1. AlFeLa2O6 [Fm-3m]: PBE+U cell volume 464.6 Å³, number of atoms in the cell 40
2. fcc gold: DFT (PBE) cell volume 71.56 Å³, number of atoms in the cell 4, volume per atom 17.89 Å³
3. Zn4S2SeTe [Aem2]: DFT (r2SCAN) cell volume (32 atoms) 716.0 Å³
4. GaMg2NaTe4 [C2/m]: r2SCAN+rVV10 cell volume (32 atoms) 1069 Å³, volume per atom 33.41 Å³
5. MgInGaO4 [Imma]: DFT-LDA cell volume (Z = 4) 321.9 Å³
6. β-cristobalite silica [I-42d]: hybrid DFT (HSE06) cell volume 185.6 Å³, number of atoms in the cell 12
7. Ni4SiGe [P-6m2]: RPBE cell volume 70.60 Å³, number of formula units Z 1
8. Ag2In2SeS3 [Pm]: MS0 cell volume (8 atoms) 209.3 Å³
9. TaLaCaO4F2 [C2/c]: DFT (r2SCAN) cell volume (Z = 4) 520.9 Å³
10. NaCl-type yttrium arsenide: DFT (PBE) cell volume (Z = 4) 197.4 Å³, volume per atom 24.67 Å³
11. La4TlNiO8 [Cmmm]: PBE+U cell volume (28 atoms) 441.0 Å³
12. Al6MoTi [P4/mmm]: EAM (force field) (remark: doubtful: it relaxed to a cell whose proportions differ from the given one's by over 8%) cell volume (Z = 1) 136.1 Å³, volume per atom 17.01 Å³
13. AlMoSi [Fdd2]: r2SCAN+SOC cell volume (24 atoms) 340.4 Å³
14. GeSe3S [Ama2]: DFT (r2SCAN) cell volume (20 atoms) 599.4 Å³, volume per atom 29.97 Å³
15. In2TeSeH2 [P-6m2]: PET-OMat-S (machine-learned potential) cell volume (6 atoms) 114.0 Å³, volume per atom 18.99 Å³
16. Ga2SrP2 [R-3m]: r2SCAN+SOC cell volume (hexagonal axes, Z = 3) 335.7 Å³
17. Al2CuAgO4 [P-6m2]: hybrid DFT (HSE06) cell volume 83.92 Å³, number of formula units Z 1, volume per atom 10.49 Å³
18. δ-yttrium dihydride: DFT (r2SCAN) cell volume (Z = 4) 140.6 Å³
19. PtYSr2O6 [P21/c]: DFT (r2SCAN) cell volume 275.6 Å³, number of formula units Z 2, volume per atom 13.78 Å³
20. ScLiAs2O7 [C2]: DFT (PBE) cell volume 285.5 Å³, number of formula units Z 2, volume per atom 12.98 Å³
21. Co4V3TiSi4 [Pm]: PET-OMat-S (machine-learned potential) cell volume (12 atoms) 147.5 Å³
22. Cu2Ba [P6/mmm]: DFT (r2SCAN) cell volume 73.62 Å³, number of atoms in the cell 3
23. Zr9C [P-3m1]: DFT (r2SCAN) cell volume (Z = 1) 219.0 Å³, volume per atom 21.90 Å³
24. Os2N [P63/mmc]: PET-OMat-S (machine-learned potential) cell volume 69.34 Å³, number of formula units Z 2
25. Pd5Fe4 [I4/mmm]: DFT (r2SCAN) cell volume (Z = 2) 250.4 Å³
26. Mo2O2I7Cl [P1]: vdW-DF-C09 cell volume 339.6 Å³, number of atoms in the cell 12, volume per atom 28.30 Å³
27. Nb3TaVN5 [Cm]: DFT (r2SCAN) cell volume (Z = 2) 208.7 Å³, volume per atom 10.44 Å³
28. WMo3Ru12 [Pmm2]: PET-OMat-S (machine-learned potential) cell volume 228.2 Å³, number of formula units Z 1
29. RuNb2 [I4/mmm]: BEEF-vdW cell volume (Z = 2) 100.7 Å³, volume per atom 16.78 Å³
30. ZnCdS2 [R3m]: DFT (PBE) cell volume (hexagonal axes) 275.2 Å³, number of formula units Z 3
31. NbTa2P3 [P3m1]: DFT (PBEsol) cell volume (12 atoms) 224.4 Å³
32. RhZr [Cmcm]: r2SCAN+rVV10 cell volume 286.4 Å³, number of formula units Z 8